{"compound": "LiScPb", "space_group": "#216", "method": "r2SCANh", "conventional cell volume [Å³]": 306.1, "number of formula units Z": 4, "volume per atom [Å³]": 25.51}